DFT results

| crystal | symmetry | functional | volume [Å³ per atom] |
|---|---|---|---|
| Mn4SbI5 | #2 | r2SCAN+U | 38.8 |